First-principles data

compound, symmetry, functional, result
Sc2GaC, "R3m, No. 160", r2SCAN, unit cell volume (hexagonal axes) 205.6 Å³; number of formula units Z 3
V6W5Ir, "Immm, No. 71", r2SCAN, volume of the unit cell (24 atoms) 342.2 Å³
Ir2Zn2Ga, "P4/mbm, No. 127", r2SCAN, unit cell volume (Z = 2) 152.9 Å³
Mn5Fe3, Cmmm, MACE-MPA-0 (machine-learned potential), volume of the conventional unit cell (Z = 2) 172.9 Å³
TeSe3O8, "Pm, No. 6", rVV10, cell volume (12 atoms) 178.8 Å³
TlBS3, "P2_1/c, No. 14", r2SCAN, unit cell volume 441.4 Å³; number of atoms in the cell 20; volume per atom 22.07 Å³
LaCuInGa2, "Imm2, No. 44", BEEF-vdW, cell volume (Z = 2) 215.4 Å³
Ge3Se2S, "C2/m, No. 12", r2SCAN, cell volume V (24 atoms) 513.4 Å³
ZrNbAl, "P6_3/mmc, No. 194", r2SCAN, conventional cell volume 112.6 Å³; number of formula units Z 2; volume per atom 18.76 Å³
Ag3CdNiSe4, "P-43m, No. 215", PBE, unit-cell volume (9 atoms) 228.3 Å³
Hg4TeSeS2, "Fmm2, No. 42", PBEsol, volume of the unit cell 783.7 Å³; number of formula units Z 4
beryllium silicon nitride, "I-42d, No. 122", PBEsol, volume of the unit cell (Z = 8) 276.8 Å³